Calculated properties

According to r2SCAN meta-GGA, Sn4Pd2Mn (R-3m) has a sizes of spin moments (with spin-orbit coupling, Mn) of 3.96 μB.
At the r2SCAN+rVV10 level, Y2CeTl3Te6 (C2/m) shows a sizes of spin moments (with spin-orbit coupling, Ce) of 1.04 μB.
At the r2SCAN meta-GGA level, VPt2Zn (I4/mmm) shows a sizes of spin moments (with spin-orbit coupling, V) of 1.80 μB.
According to r2SCAN meta-GGA, AgPt3Pd12 (P4/mmm) has a sizes of spin moments (with spin-orbit coupling, Pd) of 0.27 μB, a sizes of spin moments (with spin-orbit coupling, Pt) of 0.30 μB and a net spin moment (with spin-orbit coupling) of 3.97 μB per formula unit.